crystal & symmetry & method & result \\
\hline
CaFeC & P4/nmm, No. 129 & r²SCAN+rVV10 & layer thickness between outermost nuclei 4.75 Å; layer strain when freed -2.6 %; layer spacing in the crystal 8.04 Å; shortest contact between layers 4.12 Å \\
LiCrBr$_{4}$ & P2/m, No. 10 & r²SCAN+U+rVV10 & layer thickness between outermost nuclei 2.91 Å; layer spacing in the crystal 6.07 Å; shortest contact between layers 3.76 Å \\
PtVTe$_{5}$ & Cmcm, No. 63 & r²SCAN+rVV10 & layer thickness between outermost nuclei 4.36 Å; layer spacing in the crystal 6.57 Å; shortest contact between layers 3.90 Å \\
C7H5KOS & C2/c & r²SCAN+rVV10 & layer thickness between outermost nuclei 14.50 Å; layer spacing in the crystal 15.25 Å; shortest contact between layers 2.26 Å \\